- ZrNbNi (space group Pnma): DFT-r2SCAN conventional cell volume (Z = 4) 206.6 Å³, volume per atom 17.22 Å³
- BaCa$_{2}$Sc$_{4}$O$_{9}$ (space group R$\bar{3}$m): DFT-r2SCAN unit cell volume (hexagonal axes, Z = 3) 668.2 Å³
- SiGe (space group I$\bar{4}$m2): GFN1-xTB (tight binding) cell volume V 71.50 Å³, number of formula units Z 2, volume per atom 17.87 Å³
- Mg$_{2}$SbAsSe$_{6}$ (space group R3): r²SCAN+D3(BJ) cell volume V (hexagonal axes) 766.3 Å³, number of atoms in the cell 30